DFT results

NaHgCdInTe4 [I-4], temperature: 600, bands: hse06, carriers: holes, doping: 19 | strained cells' stresses (r2SCAN) | longitudinal modulus M passed to AMSET 44 GPa
TiSn9O20 [C2/m] | strained cells' stresses (r2SCAN) | longitudinal modulus M passed to AMSET 343 GPa
Ag2GeO3 [P2_12_12_1] | strained cells' stresses (r2SCAN) | longitudinal modulus M passed to AMSET 112 GPa
Au2InAlTe4 [I222], temperature: 600, bands: hse06, carriers: holes, doping: 19 | strained cells' stresses (r2SCAN) | longitudinal modulus M passed to AMSET 29 GPa
Ba4As2Se [I-42d], temperature: 600, bands: hse06, carriers: holes, doping: 19 | strained cells' stresses (r2SCAN+rVV10) | longitudinal modulus M passed to AMSET 63 GPa
alpha-Zn3V2O8 | strained cells' stresses (r2SCAN) | longitudinal modulus M passed to AMSET 200 GPa
Sb2Te3 [P-3m1], temperature: 600, bands: hse06, carriers: holes, doping: 19 | strained cells' stresses (r2SCAN+rVV10) | longitudinal modulus M passed to AMSET 51 GPa
KLi4Mg2Bi2Sb [R3m], temperature: 600, bands: hse06, carriers: electrons, doping: 19 | strained cells' stresses (r2SCAN+rVV10) | longitudinal modulus M passed to AMSET 52 GPa
AgCuSiTe3 [Cc], temperature: 300, bands: hse06, carriers: holes, doping: 19 | strained cells' stresses (r2SCAN) | longitudinal modulus M passed to AMSET 79 GPa
Ba2ZnWO6 [Fm-3m] | strained cells' stresses (r2SCAN+U) | longitudinal modulus M passed to AMSET 224 GPa